Simulation summary

DFT (r2SCAN) predicts that monoclinic Cr3Se4 [C2/m] (remark: metallic, and in good metals electrons carry most of the heat) has an electronic thermal conductivity at 300 K from the Wiedemann–Franz law (PBEsol) of 12 W/m-K, a ratio of bulk modulus to shear modulus of 1.93, a longitudinal wave velocity of 4.60 km/s, a v_t of 2.55 km/s, a mean sound velocity v_m of 2.84 km/s, a θ_Debye of 311 K and a theoretical minimum κ_L of 0.73 W/m-K. DFT (r2SCAN) predicts that Al6Ag4Ba [No. 187] (remark: metallic, and in good metals electrons carry most of the heat) has an electronic thermal conductivity at 300 K from the Wiedemann–Franz law (PBEsol) of 42 W/m-K, a ratio of bulk modulus to shear modulus of 2.09, a longitudinal wave velocity of 4.72 km/s, a v_t of 2.55 km/s, a mean sound velocity v_m of 2.84 km/s, a θ_Debye of 315 K and a theoretical minimum κ_L of 0.76 W/m-K. DFT (r2SCAN) predicts that SrCuAl3 [I4mm] (remark: metallic, and in good metals electrons carry most of the heat) has an electronic thermal conductivity at 300 K from the Wiedemann–Franz law (PBEsol) of 68 W/m-K, a ratio of bulk modulus to shear modulus of 1.47, a longitudinal wave velocity of 5.81 km/s, a v_t of 3.47 km/s, a mean sound velocity v_m of 3.84 km/s, a θ_Debye of 420 K and a theoretical minimum κ_L of 0.96 W/m-K. DFT (r2SCAN) predicts that SrAgIn4 [Cmcm] (remark: metallic, and in good metals electrons carry most of the heat) has an electronic part of the thermal conductivity at 300 K derived from the electrical resistivity via the W–F law of 26 W/m-K, a ratio of bulk modulus to shear modulus of 2.18, a longitudinal wave velocity of 3.30 km/s, a v_t of 1.76 km/s, a mean sound velocity v_m of 1.97 km/s, a θ_Debye of 198 K and a theoretical minimum κ_L of 0.43 W/m-K. DFT (r2SCAN) gives Al4CuPdSc2 [No. 38] (remark: metallic, and in good metals electrons carry most of the heat) an electronic part of the thermal conductivity at 300 K derived from the electrical resistivity via the W–F law of 31 W/m-K, a ratio of bulk modulus to shear modulus of 1.60, a longitudinal wave velocity of 6.64 km/s, a v_t of 3.88 km/s, a mean sound velocity v_m of 4.30 km/s, a θ_Debye of 500 K and a theoretical minimum κ_L of 1.2 W/m-K. DFT (r2SCAN) gives ScNiPtCu [Pmmm] (remark: metallic, and in good metals electrons carry most of the heat) an electronic part of the thermal conductivity at 300 K derived from the electrical resistivity via the W–F law of 48 W/m-K, a ratio of bulk modulus to shear modulus of 2.41, a longitudinal wave velocity of 4.91 km/s, a v_t of 2.54 km/s, a mean sound velocity v_m of 2.84 km/s, a θ_Debye of 352 K and a theoretical minimum κ_L of 0.96 W/m-K. r²SCAN+rVV10 predicts that YB [No. 63] (remark: metallic, and in good metals electrons carry most of the heat) has a charge-carrier thermal conductivity LσT at 300 K calculated with r²SCAN of 33 W/m-K, a ratio of bulk modulus to shear modulus of 1.39, a longitudinal wave velocity of 5.57 km/s, a v_t of 3.37 km/s, a mean sound velocity v_m of 3.73 km/s, a θ_Debye of 421 K and a theoretical minimum κ_L of 0.99 W/m-K. DFT (r2SCAN) predicts that B2 RuHf [No. 221] (remark: metallic, and in good metals electrons carry most of the heat) has an electronic part of the thermal conductivity at 300 K derived from the electrical resistivity via the W–F law of 130 W/m-K, a ratio of bulk modulus to shear modulus of 1.92, a longitudinal wave velocity of 5.07 km/s, a v_t of 2.81 km/s, a mean sound velocity v_m of 3.13 km/s, a θ_Debye of 364 K and a theoretical minimum κ_L of 0.91 W/m-K. DFT (r2SCAN) predicts that Cu3Mn [No. 221] (remark: metallic, and in good metals electrons carry most of the heat) has an electronic thermal conductivity at 300 K from the Wiedemann–Franz law (PBEsol) of 49 W/m-K, a ratio of bulk modulus to shear modulus of 2.55, a longitudinal wave velocity of 5.02 km/s, a v_t of 2.55 km/s, a mean sound velocity v_m of 2.86 km/s, a θ_Debye of 367 K and a theoretical minimum κ_L of 1.1 W/m-K. DFT (r2SCAN) gives AlZnCu6 [No. 187] (remark: metallic, and in good metals electrons carry most of the heat) an electronic part of the thermal conductivity at 300 K derived from the electrical resistivity via the W–F law of 180 W/m-K, a ratio of bulk modulus to shear modulus of 2.76, a longitudinal wave velocity of 5.22 km/s, a v_t of 2.58 km/s, a mean sound velocity v_m of 2.90 km/s, a θ_Debye of 377 K and a theoretical minimum κ_L of 1.1 W/m-K. DFT (r2SCAN) predicts that Cu2BaP2 [No. 139] (remark: metallic, and in good metals electrons carry most of the heat) has an electronic part of the thermal conductivity at 300 K derived from the electrical resistivity via the W–F law of 28 W/m-K, a ratio of bulk modulus to shear modulus of 1.90, a longitudinal wave velocity of 4.66 km/s, a v_t of 2.59 km/s, a mean sound velocity v_m of 2.88 km/s, a θ_Debye of 320 K and a theoretical minimum κ_L of 0.76 W/m-K. DFT (r2SCAN) predicts that ZrTiPt [Imma] (remark: metallic, and in good metals electrons carry most of the heat) has an electronic part of the thermal conductivity at 300 K derived from the electrical resistivity via the W–F law of 13 W/m-K, a ratio of bulk modulus to shear modulus of 2.08, a longitudinal wave velocity of 5.20 km/s, a v_t of 2.81 km/s, a mean sound velocity v_m of 3.14 km/s, a θ_Debye of 357 K and a theoretical minimum κ_L of 0.88 W/m-K.